Simulation summary

We ran r2SCAN+rVV10 on Mg2CdZn2Te5 [I-4m2, no. 119] and found that its magnetic moment is 0.00 μB per formula unit.
We ran PBE on CuVI3 [R-3c] and found that its magnetic moment is 3.0 μB per formula unit.
When HfTaGe [P4/nmm, no. 129] is calculated with r2SCAN, the magnetic moment is 0.00 μB per formula unit.
When Nb7Se12 [C2/m, no. 12] is calculated with r2SCAN+rVV10, the magnetic moment is 0.00 μB per formula unit.